Computed values

compound & symmetry & functional & result \\
\hline
Ba2Cu2O3 (barium copper oxide) & No. 12 & r²SCAN & rms displacement along one axis at 298 K (Ba) 0.113 Å; rms displacement along one axis at 298 K (Cu) 0.115 Å; rms displacement along one axis at 298 K (O) 0.142 Å \\
Ga2TeSe2 & No. 109 & r2SCAN+rVV10 & rms displacement along one axis at 298 K (Ga) 0.117 Å; rms displacement along one axis at 298 K (Te) 0.148 Å; rms displacement along one axis at 298 K (Se) 0.113 Å \\
Ba2N2F & No. 15 & r²SCAN & rms displacement along one axis at 298 K (Ba) 0.105 Å; rms displacement along one axis at 298 K (N) 0.107 Å; rms displacement along one axis at 298 K (F) 0.145 Å \\
CoGaV3Se8 (cobalt gallium vanadium selenide) & No. 160 & r²SCAN & rms displacement along one axis at 298 K (Co) 0.091 Å; rms displacement along one axis at 298 K (Ga) 0.085 Å; rms displacement along one axis at 298 K (V) 0.082 Å; rms displacement along one axis at 298 K (Se) 0.086 Å \\
intermetallic ErAu3Al7 & No. 167 & r²SCAN & rms displacement along one axis at 298 K (Er) 0.077 Å; rms displacement along one axis at 298 K (Au) 0.071 Å; rms displacement along one axis at 298 K (Al) 0.084 Å \\
ytterbium oxychloride & No. 166 & r2SCAN+rVV10 & rms displacement along one axis at 298 K (Yb) 0.074 Å; rms displacement along one axis at 298 K (O) 0.081 Å; rms displacement along one axis at 298 K (Cl) 0.095 Å \\
Rb4MnBr6 (rubidium manganese bromide) & No. 167 & r2SCAN+U+rVV10 & rms displacement along one axis at 298 K (Rb) 0.169 Å; rms displacement along one axis at 298 K (Mn) 0.134 Å; rms displacement along one axis at 298 K (Br) 0.151 Å \\
ScUS3 (scandium uranium sulfide) & No. 63 & r²SCAN & rms displacement along one axis at 298 K (Sc) 0.081 Å; rms displacement along one axis at 298 K (U) 0.082 Å; rms displacement along one axis at 298 K (S) 0.083 Å \\
cesium uranyl bromide & No. 14 & r2SCAN+rVV10 & rms displacement along one axis at 298 K (Cs) 0.177 Å; rms displacement along one axis at 298 K (U) 0.143 Å; rms displacement along one axis at 298 K (O) 0.179 Å; rms displacement along one axis at 298 K (Br) 0.186 Å \\
CsCd4P3 (cesium cadmium phosphide) & No. 123 & r2SCAN+rVV10 & rms displacement along one axis at 298 K (Cs) 0.158 Å; rms displacement along one axis at 298 K (Cd) 0.128 Å; rms displacement along one axis at 298 K (P) 0.115 Å \\
CdZnTeSe & No. 9 & r2SCAN+rVV10 & rms displacement along one axis at 298 K (Cd) 0.139 Å; rms displacement along one axis at 298 K (Zn) 0.129 Å; rms displacement along one axis at 298 K (Te) 0.115 Å; rms displacement along one axis at 298 K (Se) 0.114 Å \\
LiGdSe2 & R-3m & r²SCAN & rms displacement along one axis at 298 K (Li) 0.210 Å; rms displacement along one axis at 298 K (Gd) 0.096 Å; rms displacement along one axis at 298 K (Se) 0.097 Å \\
CsBa2Br5 (cesium barium bromide) & No. 14 & r2SCAN+rVV10 & rms displacement along one axis at 298 K (Cs) 0.165 Å; rms displacement along one axis at 298 K (Ba) 0.134 Å; rms displacement along one axis at 298 K (Br) 0.152 Å \\
Ag2SiP2 & No. 122 & r²SCAN & rms displacement along one axis at 298 K (Ag) 0.145 Å; rms displacement along one axis at 298 K (Si) 0.082 Å; rms displacement along one axis at 298 K (P) 0.091 Å \\
Cu2HgSnS4 (copper mercury tin sulfide) & No. 31 & r²SCAN & rms displacement along one axis at 298 K (Cu) 0.133 Å; rms displacement along one axis at 298 K (Hg) 0.145 Å; rms displacement along one axis at 298 K (Sn) 0.100 Å; rms displacement along one axis at 298 K (S) 0.107 Å \\
Ca(PF6)F & No. 2 & r²SCAN & rms displacement along one axis at 298 K (Ca) 0.112 Å; rms displacement along one axis at 298 K (P) 0.105 Å; rms displacement along one axis at 298 K (F) 0.137 Å \\
KEuIrH6 (potassium europium iridium hydride) & No. 216 & r²SCAN & rms displacement along one axis at 298 K (K) 0.109 Å; rms displacement along one axis at 298 K (Eu) 0.101 Å; rms displacement along one axis at 298 K (Ir) 0.088 Å; rms displacement along one axis at 298 K (H) 0.165 Å \\
CaPdAsO6 & P312 & r²SCAN & rms displacement along one axis at 298 K (Ca) 0.086 Å; rms displacement along one axis at 298 K (Pd) 0.063 Å; rms displacement along one axis at 298 K (As) 0.069 Å; rms displacement along one axis at 298 K (O) 0.085 Å \\
K2MgV2O7 (potassium magnesium vanadium oxide) & No. 136 & r²SCAN & rms displacement along one axis at 298 K (K) 0.166 Å; rms displacement along one axis at 298 K (Mg) 0.109 Å; rms displacement along one axis at 298 K (V) 0.099 Å; rms displacement along one axis at 298 K (O) 0.135 Å \\
RbCr3S5 (rubidium chromium sulfide) & No. 12 & r²SCAN & rms displacement along one axis at 298 K (Rb) 0.125 Å; rms displacement along one axis at 298 K (Cr) 0.075 Å; rms displacement along one axis at 298 K (S) 0.080 Å \\
intermetallic CaSn & No. 63 & r²SCAN & rms displacement along one axis at 298 K (Ca) 0.111 Å; rms displacement along one axis at 298 K (Sn) 0.105 Å \\
moganite-type aluminum phosphate & - & r²SCAN & rms displacement along one axis at 298 K (Al) 0.088 Å; rms displacement along one axis at 298 K (P) 0.087 Å; rms displacement along one axis at 298 K (O) 0.116 Å \\
ZnHfN2 (zinc hafnium nitride) & No. 156 & r²SCAN & rms displacement along one axis at 298 K (Zn) 0.083 Å; rms displacement along one axis at 298 K (Hf) 0.060 Å; rms displacement along one axis at 298 K (N) 0.064 Å \\
β-potassium silanide & No. 62 & r²SCAN & rms displacement along one axis at 298 K (K) 0.167 Å; rms displacement along one axis at 298 K (Si) 0.156 Å; rms displacement along one axis at 298 K (H) 0.214 Å \\